compound  space group  functional  result
Al4BN4P  Cm  r2SCAN meta-GGA  cell volume V (Z = 2) 215.1 Å³
Bi2SnS5  P21/m  r2SCAN+rVV10  unit cell volume (Z = 8) 1586 Å³